Formula & Space group & Functional & Surface energy σ [J/m^2] \\
\hline
FeCoNi$_{2}$(110) slab & I4/mmm & r2SCAN meta-GGA & 2.65 \\